B2 MgY in #221 by r2SCAN -> cell volume V (2 atoms) 55.43 Å³
CdGeTeO6 in #163 by PBEsol -> volume of the unit cell (Z = 2) 216.6 Å³
Na2SeS in #186 by PET-OMat-S (machine-learned potential) -> unit cell volume 194.7 Å³, number of formula units Z 2
Mo2BeB in #38 by r2SCAN -> unit cell volume (8 atoms) 86.40 Å³, volume per atom 10.80 Å³
Lu2Ag2Al in P4/mbm by r2SCAN -> unit-cell volume (Z = 2) 215.8 Å³, volume per atom 21.58 Å³
Ga2AlB2N5 in #160 by PET-MAD-S 1.6 (machine-learned potential) -> cell volume (hexagonal axes, 30 atoms) 269.0 Å³
TaAl in #187 by AM05 -> unit cell volume 33.51 Å³, number of formula units Z 1
GaTiSbO6 in P42nm by r²SCANh -> unit cell volume 189.7 Å³, number of formula units Z 2